First-principles data

r2SCAN with HSE06 band edges run on ScP on AlN(0001) (remark: this method failed its lab check) finished: φ_Bn = 1.98 eV, φ_Bp = 3.63 eV
r2SCAN+rVV10 with HSE06 band edges run on IrSi(010) (Pnma)/BaPdS2(110) (Cmcm) (remark: this method failed a lab check: a barrier's change between two metals on one substrate) finished: φ_Bn = -0.0709 eV, φ_Bp = 1.27 eV
r2SCAN with HSE06 band edges run on Zr5Ge3/6H-SiC(0001) interface (remark: this method failed its lab check) finished: φ_Bn = 0.75 eV, φ_Bp = 2.15 eV
r2SCAN+rVV10 with HSE06 band edges run on C2/m NbSb2(001) on R-3 CaPdF6(01-12) (remark: this method failed a lab check: a barrier's change between two metals on one substrate) finished: φ_Bn = 1.42 eV, φ_Bp = 3.01 eV
r2SCAN+rVV10 with HSE06 band edges run on Zr3Ge(110) (P42/n)/MoO3(100) (Pnma) (remark: this method failed a lab check: a barrier's change between two metals on one substrate) finished: φ_Bn = 0.0760 eV, φ_Bp = 3.13 eV
r2SCAN with HSE06 band edges run on Cu3Se2 on O-terminated diamond(110) (remark: this method failed its lab check) finished: φ_Bn = 3.95 eV, φ_Bp = 1.35 eV
r2SCAN+rVV10 with HSE06 band edges run on interface between Ag(001) and rock salt-type NaCl(001) finished: φ_Bn = 2.62 eV; vs lab value: Ag on NaCl: Schottky barrier for electrons = 4.3 eV (single crystal, evaporated Ag contact, photoelectric threshold and Fowler analysis, internal photoemission)
r2SCAN with HSE06 band edges run on Hf2Si/Si(100) interface, with segregated H (remark: this method failed its lab check) finished: φ_Bn = 0.35 eV, φ_Bp = 0.77 eV
r2SCAN+rVV10 with HSE06 band edges run on TiB2(0001) (P6/mmm)/AlN(11-20) (P63mc), coincidence cell 4 (remark: this method failed a lab check: a barrier's change between two metals on one substrate) finished: φ_Bn = 2.25 eV, φ_Bp = 3.39 eV
r2SCAN+rVV10 with HSE06 band edges run on Al(100) (Fm-3m)/BaAu2P4(111) (Fddd), coincidence cell 3 (remark: this method failed a lab check: a barrier's change between two metals on one substrate) finished: φ_Bn = 0.347 eV, φ_Bp = 0.420 eV
r2SCAN+rVV10 with HSE06 band edges run on Cu2SnTe3(010) (Imm2)/AgInS2(101) (I-42d) (remark: this method failed a lab check: a barrier's change between two metals on one substrate) finished: φ_Bn = 0.0297 eV, φ_Bp = 1.42 eV
r2SCAN+rVV10 with HSE06 band edges run on I4/mmm TiAl3(101) on Fm-3m HfO2(111), fit 2 (remark: this method failed a lab check: a barrier's change between two metals on one substrate) finished: φ_Bn = 1.09 eV, φ_Bp = 4.34 eV
r2SCAN+rVV10 with HSE06 band edges run on In(101) (I4/mmm)/ZnAl2O4(111) (Fd-3m) (remark: this method failed a lab check: a barrier's change between two metals on one substrate) finished: φ_Bn = 2.29 eV, φ_Bp = 3.75 eV
r2SCAN+rVV10 with HSE06 band edges run on interface between Tl(0001) and β-NaFeO2-type LiGaO2(010) finished: φ_Bn = 1.55 eV
r2SCAN with HSE06 band edges run on NiSb/GaN(000-1) interface (remark: this method failed its lab check) finished: φ_Bn = 1.20 eV, φ_Bp = 1.95 eV
r2SCAN with HSE06 band edges run on TiC/O-terminated diamond(110) interface (remark: this method failed its lab check) finished: φ_Bn = 3.61 eV, φ_Bp = 1.69 eV
r2SCAN with HSE06 band edges run on TiSi2 on CdSe(000-1) (remark: this method failed a lab check: a barrier's change between two contacts on one III–V crystal; this method failed a lab check: a barrier's change between two nitrides or other such compounds on Si or Ge) finished: φ_Bn = 0.210 eV, φ_Bp = 1.20 eV
r2SCAN+rVV10 with HSE06 band edges run on Fm-3m NiSi2(111) on F-43m BAs(110) (remark: this method failed a lab check: a barrier's change between two metals on one substrate) finished: φ_Bn = 1.42 eV, φ_Bp = 0.338 eV
r2SCAN+rVV10 with HSE06 band edges run on Fe(110) (Im-3m)/HfS3(001) (P21/m) (remark: this method failed a lab check: a barrier's change between two metals on one substrate) finished: φ_Bn = 0.13 eV, φ_Bp = 1.81 eV
r2SCAN+rVV10 with HSE06 band edges run on TaNi3(010) (Pmmn)/KGa3(112) (I-4m2) (remark: this method failed a lab check: a barrier's change between two metals on one substrate) finished: φ_Bn = 0.500 eV, φ_Bp = 0.0197 eV
r2SCAN with HSE06 band edges run on CaSi/Si(100) interface, with segregated C (remark: this method failed its lab check) finished: φ_Bn = 0.45 eV, φ_Bp = 0.67 eV
r2SCAN+rVV10 with HSE06 band edges run on interface between Zn(0001) and ZrO2(101) (tetragonal zirconia type) finished: φ_Bn = 1.41 eV
r2SCAN+rVV10 with HSE06 band edges run on interface between Au(111) and HfO2(101) (tetragonal zirconia type) finished: φ_Bn = 2.90 eV; vs lab value: Au on HfO2: Schottky barrier for electrons = 3.7 eV (film, internal photoemission)
r2SCAN+rVV10 with HSE06 band edges run on Ti3O(0001) (P-31c)/La2O3(0001) (P-3m1) (remark: this method failed a lab check: a barrier's change between two metals on one substrate) finished: φ_Bn = 0.92 eV, φ_Bp = 4.35 eV
r2SCAN with HSE06 band edges run on HfC/AlN(10-10) interface (remark: this method failed its lab check) finished: φ_Bn = 2.18 eV, φ_Bp = 3.42 eV
r2SCAN with HSE06 band edges run on PtSn4/Ga2AsP(110) interface (remark: this method failed its lab check) finished: φ_Bn = 1.28 eV, φ_Bp = 0.52 eV
r2SCAN+rVV10 with HSE06 band edges run on YSb(100) (Fm-3m)/Hf2N2S(0001) (P-3m1) (remark: this method failed a lab check: a barrier's change between two metals on one substrate) finished: φ_Bn = 0.09 eV, φ_Bp = 1.66 eV
r2SCAN with HSE06 band edges run on Ru2Si/Si(100) interface, with segregated Te (remark: this method failed a lab check: a barrier's change on adding atoms) finished: φ_Bn = 0.237 eV, φ_Bp = 0.882 eV
r2SCAN with HSE06 band edges run on Rh3Se8/BAs(110) interface (remark: this method failed its lab check) finished: φ_Bn = 1.24 eV, φ_Bp = 0.52 eV
r2SCAN with HSE06 band edges run on Re/ZnO(10-10) interface (remark: this method failed its lab check) finished: φ_Bn = -0.06 eV, φ_Bp = 2.56 eV
r2SCAN+rVV10 with HSE06 band edges run on Ir(100) (Fm-3m)/ZnTe(100) (F-43m) (remark: this method failed a lab check: a barrier's change between two metals on one substrate) finished: φ_Bn = 1.88 eV, φ_Bp = 0.15 eV
r2SCAN+rVV10 with HSE06 band edges run on Al(100) (Fm-3m)/Ba2MgWO6(100) (Fm-3m) (remark: this method failed a lab check: a barrier's change between two metals on one substrate) finished: φ_Bn = 0.915 eV, φ_Bp = 3.37 eV